First-principles data

[DFT (r2SCAN)] trigonal C3Ca2MgO9 (P31c): calcium phonon band centre = 211 1/cm, magnesium phonon band centre = 315 1/cm, carbon phonon band centre = 1020 1/cm, oxygen phonon band centre = 513 1/cm
[r2SCAN+U] spinel zinc manganite: zinc phonon band centre = 183 1/cm, manganese phonon band centre = 281 1/cm, oxygen phonon band centre = 450 1/cm
[DFT (r2SCAN)] cubic BaF7Ta (Pa-3): barium phonon band centre = 92 1/cm, tantalum phonon band centre = 195 1/cm, fluorine phonon band centre = 323 1/cm
[DFT (r2SCAN)] trigonal lithium hexafluorozirconate: lithium phonon band centre = 352 1/cm, zirconium phonon band centre = 231 1/cm, fluorine phonon band centre = 291 1/cm
[DFT (r2SCAN)] cubic Ga7Ni3 (Im-3m): nickel phonon band centre = 201 1/cm, gallium phonon band centre = 140 1/cm
[DFT (r2SCAN)] hexagonal ErPdTl (P-62m): erbium phonon band centre = 84 1/cm, palladium phonon band centre = 108 1/cm, thallium phonon band centre = 85 1/cm
[r2SCAN+rVV10] monoclinic C7H5N (cyanobenzene) (Pc): carbon phonon band centre = 804 1/cm, hydrogen phonon band centre = 1626 1/cm, nitrogen phonon band centre = 681 1/cm
[DFT (r2SCAN)] monoclinic Sc3Se2Si (C2/c): scandium phonon band centre = 190 1/cm, silicon phonon band centre = 300 1/cm, selenium phonon band centre = 152 1/cm